DFT results

r2SCAN run on Nb6CrRu5 (space group Cmmm) finished: calculated band gap = 0.00 eV
r2SCAN run on ordered Mg₀.₅Hg₀.₅S (space group P3m1, #156), T = 300 K finished: single-grain lattice thermal conductivity κl (a axis, 100 nm grain) = 3.5 W/(m·K), grain-interior phonon thermal conductivity parallel to b at 100 nm grain size = 3.5 W/(m·K), single-grain lattice thermal conductivity κl (c axis, 100 nm grain) = 0.94 W/(m·K)